antifluorite Rb2Se in Fm-3m was studied in r2SCAN, where its conventional cell volume (Z = 4) equals 521.4 Å³.

Ba7Bi8O24 in R32, rhombohedral was studied in r2SCAN, where its cell volume V (hexagonal axes, 117 atoms) equals 1935 Å³ and its volume per atom equals 16.54 Å³.

Within HSE06, CsNdO2 in R-3m, rhombohedral is found to have a cell volume V (hexagonal axes) of 240.3 Å³ and a number of atoms in the cell of 12.

LiCaF3 in Pm-3m, cubic was studied in PET-MAD-S 1.6 (machine-learned potential), where its unit-cell volume (Z = 1) equals 50.50 Å³.

Within r2SCAN, Mn6GaAl in P4/mmm, tetragonal is found to have a unit-cell volume (8 atoms) of 113.4 Å³.

Within PET-MAD-S 1.6 (machine-learned potential), Mo2WSe9 in P-3m1, trigonal is found to have a cell volume (12 atoms) of 351.3 Å³.

Ta3Co4Si4 in Immm, orthorhombic was studied in r2SCAN, where its unit cell volume (Z = 2) equals 280.9 Å³.

Within HSE06, Cu3PtNi2 in P3m1, trigonal is found to have a unit cell volume (Z = 1) of 75.59 Å³ and a volume per atom of 12.60 Å³.

BaCaCu2P2 in P-3m1, trigonal was studied in r2SCAN-L, where its cell volume V equals 123.7 Å³ and its number of atoms in the cell equals 6.

Within r2SCAN, K2FeRuO6 in R-3m, rhombohedral is found to have a unit cell volume (hexagonal axes, Z = 6) of 697.2 Å³.

Within r2SCAN, lanthanum disilicate in C2/m, monoclinic is found to have a unit-cell volume (Z = 2) of 323.4 Å³.

Sn2SiGeO8 in Pmmm, orthorhombic was studied in BLYP, where its cell volume V equals 138.4 Å³ and its number of formula units Z equals 1.

Within r2SCAN, Li4PtAg4Sn3 in P31m, trigonal is found to have a volume of the unit cell (36 atoms) of 624.6 Å³.

KBiPt2O6 in Cm was studied in r2SCAN+rVV10, where its unit-cell volume equals 339.4 Å³ and its number of atoms in the cell equals 20.

Pt3PdZn4 in Pmm2, orthorhombic was studied in SevenNet-l3i5 (machine-learned potential), where its cell volume equals 119.3 Å³ and its number of atoms in the cell equals 8.

δ-Al3Ni2 was studied in r2SCAN+rVV10, where its volume of the unit cell (5 atoms) equals 67.21 Å³.

Within PBEsol, Cd3PbTe4 in Pm-3m, cubic is found to have a volume of the unit cell (8 atoms) of 226.5 Å³.

Within HSE06, KBe4P3 in P4/mmm is found to have a unit-cell volume of 125.4 Å³, a number of formula units Z of 1 and a volume per atom of 15.68 Å³.

Within r2SCAN, LaMgRh2Si2 in P-3m1 is found to have a unit-cell volume of 108.9 Å³, a number of formula units Z of 1 and a volume per atom of 18.15 Å³.

RbUMoO6 in Imma, orthorhombic was studied in r2SCAN+U, where its unit cell volume equals 612.7 Å³ and its number of formula units Z equals 4.

NbMoC2 in R-3m, rhombohedral was studied in r2SCAN, where its unit-cell volume (hexagonal axes) equals 129.5 Å³ and its number of atoms in the cell equals 12.

Within r2SCAN+rVV10, Cs2MoBr6 in I4/mmm, tetragonal is found to have a unit-cell volume (Z = 2) of 603.5 Å³.

Ba5Ca3Cd2 in P1, triclinic was studied in r2SCAN+D3(BJ), where its volume of the conventional unit cell equals 453.5 Å³ and its number of formula units Z equals 1.

AuGa in P63/mmc, hexagonal was studied in r2SCAN, where its conventional cell volume (4 atoms) equals 74.77 Å³.

Within HSE06+D3(BJ), ScHBrI in R3m, rhombohedral is found to have a cell volume V (hexagonal axes, 12 atoms) of 243.5 Å³.

Ca8Bi5I in I-4 was studied in r2SCAN+rVV10, where its unit cell volume equals 892.1 Å³, its number of formula units Z equals 2 and its volume per atom equals 31.86 Å³.

Within r2SCANh, Ag8Zn3Sc4VF28 in P-1, triclinic is found to have a unit cell volume of 610.7 Å³ and a number of atoms in the cell of 44.

Within r2SCAN, Ti3VC2Sb2 in P3m1, trigonal is found to have a volume of the conventional unit cell (8 atoms) of 116.3 Å³ and a volume per atom of 14.54 Å³.

Ba4Cl5F3 in Pm, monoclinic was studied in PBE+D3(BJ), where its unit cell volume equals 314.6 Å³, its number of atoms in the cell equals 12 and its volume per atom equals 26.21 Å³.

ErTmAu2 in Amm2, orthorhombic was studied in r2SCAN, where its unit cell volume equals 181.4 Å³ and its number of atoms in the cell equals 8.

zirconium dodecaboride in Fm-3m, cubic was studied in revPBE+D3, where its unit cell volume equals 392.6 Å³ and its number of atoms in the cell equals 52.

Within B3PW91, GaPOS3 in P1, triclinic is found to have a unit cell volume of 130.2 Å³ and a number of atoms in the cell of 6.